Computed values

| formula | symmetry | functional | result | measured |
|---|---|---|---|---|
| AgGaTeSe | Pna2_1, No. 33 | r²SCAN+rVV10 | density 5.86 g/cm³; energy above competing phases 19 meV/atom; cohesive energy 3.24 eV/atom | - |
| RbK2PdF5 | Pnma | r²SCAN+rVV10 | density 3.58 g/cm³; energy above competing phases 23 meV/atom; cohesive energy 3.79 eV/atom | - |
| Sr2ScUO6 | Fm-3m, No. 225 | r²SCAN+U | density 6.22 g/cm³ | - |
| LaThTe2Cl3 | P4/nmm, No. 129 | r²SCAN+rVV10 | density 6.11 g/cm³; energy above competing phases 115 meV/atom; cohesive energy 4.93 eV/atom | - |
| double perovskite CaMnTi2O6 | P4_2mc, No. 105 | r²SCAN+U | density 4.41 g/cm³; energy above competing phases 14 meV/atom | - |
| MgTaRu2 | Fm-3m, No. 225 | DFT-PBE | density 11.03 g/cm³; cohesive energy 6.12 eV/atom; states at Fermi level 0.76 per eV per atom | - |
| CuZrTe2 | Pm | r²SCAN+rVV10 | density 6.79 g/cm³; cohesive energy 4.39 eV/atom; states at Fermi level 0.357 per eV per atom | - |
| ThTe4 | I4/mmm, No. 139 | rev-vdW-DF2 | density 7.74 g/cm³; energy above competing phases 42 meV/atom; states at Fermi level 0.54 per eV per atom | - |
| CaRu2P2 | I4/mmm, No. 139 | DFT-PBEsol | density 6.45 g/cm³; states at Fermi level 0.28 per eV per atom | - |
| MnNi | C2/m | r²SCAN+rVV10 | density 7.92 g/cm³; energy above competing phases 282 meV/atom; cohesive energy 4.19 eV/atom; states at Fermi level 0.78 per eV per atom | - |
| Ba2Mn4GeP3 | P4mm, No. 99 | DFT-r2SCAN | density 5.07 g/cm³; energy above competing phases 37 meV/atom; cohesive energy 3.98 eV/atom; states at Fermi level 0.25 per eV per atom | - |
| CuTe | P-6m2 | DFT-HSE06 | density 6.11 g/cm³ | CuTe (orthorhombic, Pmmn): density 7.09 g/cm³ (298 K) |
| CaSn(OH)6 | R3, No. 146 | r²SCAN+rVV10 | density 3.26 g/cm³; energy above competing phases 29 meV/atom; cohesive energy 4.23 eV/atom | CaSn(OH)6 (burtite, Pn-3): density 3.28 g/cm³ (single crystal, measured specific gravity) |
| CaOs2Si2 | I4/mmm, No. 139 | DFT-r2SCAN | density 9.33 g/cm³; cohesive energy 6.12 eV/atom; states at Fermi level 0.43 per eV per atom | - |
| CuHg2InTe4 | I-42m, No. 121 | DFT-r2SCAN | density 6.89 g/cm³; energy above competing phases 1 meV/atom; cohesive energy 2.32 eV/atom; states at Fermi level 0.002 per eV per atom | - |
| Na4Fe3As4 | P-42m, No. 111 | DFT-PBE | density 4.22 g/cm³; energy above competing phases 33 meV/atom; cohesive energy 3.10 eV/atom; states at Fermi level 0.32 per eV per atom | - |